{"formula": "HfO2", "sg": "Pca21", "case": "Sr on Hf's site next to Ti on Hf's site", "xc": "r²SCAN", "trap level Et − Ev (2-/3-) [eV]": 3.71, "trap level Et − Ev (3-/4-) [eV]": 4.82}
{"formula": "B20 RuSi", "case": "V_Si defect", "xc": "r2SCAN with HSE06 band edges", "remark": "further charges may be stable", "trap level Et − Ev (-/3-) [eV]": 0.50, "trap depth Ec − Et (-/3-) [eV]": 0.25}
{"formula": "4H-SiC", "case": "S_C-Cᵢ", "xc": "HSE06", "remark": "S_C–C_i(+2) is lower with its parts further apart", "trap level Et − Ev (2+/+) [eV]": 0.76, "trap depth Ec − Et (2+/+) [eV]": 2.38}
{"formula": "BaGa₂Se₄", "sg": "Cccm, orthorhombic", "case": "V_Ga defect", "xc": "HSE06", "remark": "further charges may be stable", "trap level Et − Ev (-/3-) [eV]": 2.04, "trap depth Ec − Et (-/3-) [eV]": 0.77}
{"formula": "corundum-type In₂O₃", "sg": "R3̄c, rhombohedral", "case": "Zn_In defect", "xc": "HSE06", "trap level Et − Ev (+/0) [eV]": 0.44, "trap depth Ec − Et (+/0) [eV]": 2.30, "trap level Et − Ev (0/-) [eV]": 0.66, "trap depth Ec − Et (0/-) [eV]": 2.08}
{"formula": "BaGeSi3O9", "sg": "P-6c2", "case": "O vacancy, site 6k at 0.41 0.26 0.25", "xc": "r2SCAN with HSE06 band edges", "remark": "further charges may be stable", "trap level Et − Ev (2+/+) [eV]": 2.53, "trap depth Ec − Et (2+/+) [eV]": 3.47, "trap level Et − Ev (+/0) [eV]": 2.54, "trap depth Ec − Et (+/0) [eV]": 3.45}
{"formula": "Ca₅Ga₆O₁₄", "sg": "Cmc2₁, orthorhombic", "case": "Hᵢ defect", "xc": "HSE06", "trap level Et − Ev (+/-) [eV]": 4.25, "trap depth Ec − Et (+/-) [eV]": 0.66}
{"formula": "HgCd2S3", "sg": "Cc", "case": "Li on Hg's site", "xc": "HSE06", "remark": "further charges may be stable", "trap level Et − Ev (+/-) [eV]": 0.21, "trap depth Ec − Et (+/-) [eV]": 1.31}
{"formula": "Bi₂Se₃", "sg": "C2/m, monoclinic", "case": "Br_Se defect, on the 4i (0.43, 0, 0.14) site", "xc": "r2SCAN+rVV10 with HSE06 band edges", "trap level Et − Ev (+/0) [eV]": 0.84, "trap depth Ec − Et (+/0) [eV]": 0.00}
{"formula": "Sr₂Al₂O₅", "sg": "Ima2, orthorhombic", "case": "Alᵢ defect", "xc": "HSE06", "trap level Et − Ev (3+/+) [eV]": 3.60, "trap depth Ec − Et (3+/+) [eV]": 0.97}
{"formula": "Ga₂AlSb₃", "sg": "I4̄m2, tetragonal", "case": "O_Sb defect, Wyckoff 4f, x = 0, y = 0.5, z = 0.58", "xc": "r2SCAN+rVV10 with HSE06 band edges", "trap level Et − Ev (+/0) [eV]": 0.44, "trap depth Ec − Et (+/0) [eV]": 0.74, "trap level Et − Ev (0/-) [eV]": 0.50, "trap depth Ec − Et (0/-) [eV]": 0.68, "trap level Et − Ev (-/2-) [eV]": 0.88, "trap depth Ec − Et (-/2-) [eV]": 0.30}
{"formula": "cubic Sc₂O₃", "sg": "Ia3̄, cubic", "case": "C_O defect", "xc": "HSE06", "trap level Et − Ev (4+/3+) [eV]": 2.67, "trap depth Ec − Et (4+/3+) [eV]": 3.05, "trap level Et − Ev (3+/2+) [eV]": 2.76, "trap depth Ec − Et (3+/2+) [eV]": 2.96, "trap level Et − Ev (2+/+) [eV]": 2.99, "trap depth Ec − Et (2+/+) [eV]": 2.73}
{"formula": "orthorhombic Sb₂Se₃", "sg": "Pnma, orthorhombic", "case": "Ga_Sb defect, Wyck. 4c, x/a = 0.36, y/b = 0.25, z/c = 0.96", "xc": "HSE06", "remark": "further charges may be stable", "trap level Et − Ev (0/2-) [eV]": 1.28, "trap depth Ec − Et (0/2-) [eV]": 0.17}
{"formula": "CaMgSi₂O₆", "sg": "C2/c, monoclinic", "case": "V_Mg defect", "xc": "HSE06", "trap level Et − Ev (-/2-) [eV]": 2.09, "trap depth Ec − Et (-/2-) [eV]": 4.41}
{"formula": "double perovskite Sr₂ScSbO₆", "sg": "P2₁/c, monoclinic", "case": "V_Sr defect", "xc": "r2SCAN with HSE06 band edges", "trap level Et − Ev (-/2-) [eV]": 1.23, "trap depth Ec − Et (-/2-) [eV]": 4.48}
{"formula": "CdAlSbTe", "sg": "R3m", "case": "Te on Sb's site", "xc": "r2SCAN+rVV10 with HSE06 band edges", "trap level Et − Ev (+/0) [eV]": 1.76, "trap depth Ec − Et (+/0) [eV]": 0.01}